{"formula": "Ga₃Ni₂", "sg": "P3̄m1", "case": "element: Ni", "xc": "r2SCAN, harmonic", "RMS displacement of Ni along one axis at 298 K (r2SCAN) [Å]": 0.072}